{"formula": "NiAs-type AuSn", "case": "(0001) plane strained biaxially by +1.2%", "xc": "vdW-DF", "softest optical mode frequency at q = 0 (negative if unstable) [cm-1]": 44.33}